Simulation summary

| crystal | symmetry | system | theory | lowest optical-branch frequency at the BZ center (negative for an imaginary mode) [cm⁻¹] |
|---|---|---|---|---|
| 1T-NbTe2 | P-3m1 | +0.75% uniaxial strain along [11-20] | HSE06+D3(BJ) | 122.3 |
| BaLaZn2Sb2 | P-3m1 | - | PET-MAD-S 1.6 (machine-learned potential) | 66.44 |
| Pb2Cd2S3Te | Cm | [010] axis strained uniaxially by +0.8% | PET-MAD-S 1.6 (machine-learned potential) | 31.93 |
| BaCaNi2Ru2Ge4 | C222 | - | r2SCAN | 97.37 |